Computed values

According to DFT (r2SCAN), BaCaAuP in F-43m has a cell volume (16 atoms) of 429.8 Å³.
According to DFT (r2SCAN), La<sub>5</sub>Mg<sub>4</sub>Cu<sub>4</sub> intermetallic in I4/m has a cell volume of 644.8 Å³, a number of atoms in the cell of 26 and a volume per atom of 24.80 Å³.